Calculated properties

Cu2AgPSe4 (I-42m, tetragonal), (110) facet, outermost layer Se, subsurface 2 Cu, from the bulk band edges
functional: HSE06
VBM depth below vacuum: 6.10 eV